cubic aluminum (I-43m); r2SCAN; volume of the conventional unit cell: 952.4 Å³; number of atoms in the cell: 58
trigonal GeSbZn (P-3m1); HSE06; volume of the conventional unit cell (Z = 2): 164.4 Å³; volume per atom: 27.40 Å³
monoclinic Ga$_{4}$GeS$_{8}$ (C2/m); PBEsol (remark: doubtful: it relaxed to a cell whose proportions differ from the given one's by over 8%); volume of the conventional unit cell (Z = 2): 536.6 Å³
trigonal Cl$_{6}$LiScV (P-31c); r2SCAN+U; volume of the conventional unit cell (Z = 2): 398.9 Å³
Sc4InN5 (C2/m); LDA; volume of the conventional unit cell: 224.2 Å³; number of formula units Z: 2
Lu3InO6 (P21/c); HSE06; volume of the conventional unit cell (Z = 2): 259.2 Å³; volume per atom: 12.96 Å³
cubic BInLa$_{3}$ (Pm-3m); r2SCAN+rVV10; volume of the conventional unit cell (5 atoms): 150.5 Å³
monoclinic C$_{10}$H$_{16}$N$_{2}$O$_{4}$ (P2$_{1}$); r2SCAN+rVV10; volume of the conventional unit cell (Z = 2): 559.4 Å³; volume per atom: 8.740 Å³